Calculated properties

Within PBE, monoclinic Li2PdO3 (C2/m, monoclinic) is found to have an average volume per atom of 9.3 Å^3/atom. monoclinic Li6O2(O2) (C2/m, monoclinic) was studied in r2SCAN, where its average volume per atom equals 8.3 Å^3/atom.